Computed values

| Crystal | Symmetry | Theory | Result |
|---|---|---|---|
| NaTlHgS2 | #12 | r2SCAN+rVV10 | conventional cell volume (20 atoms) 528.2 Å³; volume per atom 26.41 Å³ |
| Ti3Ir2CuGaAl2 | #38 | PBEsol | conventional cell volume 262.5 Å³; number of atoms in the cell 18; volume per atom 14.58 Å³ |
| SnPb4Se4Te | #160 | optPBE-vdW | conventional cell volume (hexagonal axes, Z = 3) 931.5 Å³ |
| Pd3In | #59 | r2SCAN | conventional cell volume (8 atoms) 127.9 Å³ |
| Ba6Ga5 | #71 | r2SCAN | conventional cell volume (Z = 2) 819.5 Å³ |
| Cs2PdH6 | #225 | MS1 | conventional cell volume (Z = 4) 745.8 Å³; volume per atom 20.72 Å³ |
| Pd3Zn | I4/mmm | r2SCAN | conventional cell volume (8 atoms) 116.3 Å³ |
| ordered Ga0.75Al0.25As | #25 | PBE | conventional cell volume (8 atoms) 191.1 Å³; volume per atom 23.88 Å³ |
| CrSBr | #216 | r2SCAN | conventional cell volume 1084 Å³; number of formula units Z 16 |
| ordered Y2AuIn0.5Ga0.5 | #12 | PET-MAD-S 1.6 (machine-learned potential) | conventional cell volume 381.3 Å³; number of atoms in the cell 16 |
| chalcopyrite CdGeP2 | #122 | SCAN+rVV10 | conventional cell volume (16 atoms) 355.0 Å³ |
| TlGaSSe | #160 | HSE06+D3(BJ) | conventional cell volume (hexagonal axes, Z = 6) 587.8 Å³ |
| Cs2VF2Br4 | #139 | r2SCAN | conventional cell volume 596.7 Å³; number of atoms in the cell 18; volume per atom 33.15 Å³ |
| Pb3S2Te | Immm | PET-OMAD-S (machine-learned potential) | conventional cell volume (Z = 2) 340.3 Å³ |
| Ti2Te | #194 | HSE03 | conventional cell volume 118.5 Å³; number of atoms in the cell 6 |
| Y3UBi4 | Pm-3m | r2SCAN | conventional cell volume (Z = 1) 258.4 Å³ |
| Cs2Mn3O4 | #15 | PBE+U | conventional cell volume (36 atoms) 676.4 Å³; volume per atom 18.79 Å³ |
| YFe2 | #194 | r2SCAN | conventional cell volume (Z = 4) 202.2 Å³ |
| PrCo2B2 | #139 | PET-OMat-S (machine-learned potential) | conventional cell volume (Z = 2) 129.7 Å³ |
| ordered Sn0.625Si0.375 | #215 | GFN1-xTB (tight binding) | conventional cell volume (8 atoms) 231.8 Å³; volume per atom 28.98 Å³ |
| Cr3C | #62 | r2SCAN | conventional cell volume (16 atoms) 155.8 Å³; volume per atom 9.740 Å³ |
| PbCdSn2Se4 | P2/m | PET-MAD-S 1.6 (machine-learned potential) | conventional cell volume (Z = 1) 214.7 Å³ |
| Ta2Ti3CN4 | Cm | PET-MAD-S 1.6 (machine-learned potential) | conventional cell volume 206.8 Å³; number of formula units Z 2 |
| Ni7Ge | #225 | r2SCAN+rVV10 | conventional cell volume 342.3 Å³; number of atoms in the cell 32; volume per atom 10.70 Å³ |
| MnCoSi2 | #4 | PBEsol | conventional cell volume (8 atoms) 86.80 Å³; volume per atom 10.85 Å³ |
| LaIn3 | #221 | r2SCAN | conventional cell volume (Z = 1) 108.3 Å³ |
| InGaAs2 | P3m1 | PBEsol | conventional cell volume 101.8 Å³; number of formula units Z 1; volume per atom 25.44 Å³ |
| Mo3Co2Cu3 | P-62m | PBEsol | conventional cell volume (Z = 1) 103.8 Å³; volume per atom 12.98 Å³ |
| Sr3Al2As3P | #5 | PBEsol | conventional cell volume (36 atoms) 926.9 Å³ |
| Ba2RuC18H18Cl6 | P-1 | r2SCAN+rVV10 | conventional cell volume 521.5 Å³; number of atoms in the cell 45 |
| MgAl2HfO6 | #155 | LDA | conventional cell volume (hexagonal axes) 272.6 Å³; number of formula units Z 3; volume per atom 9.087 Å³ |
| Hf2Sn | #139 | r2SCAN | conventional cell volume (Z = 2) 130.0 Å³; volume per atom 21.67 Å³ |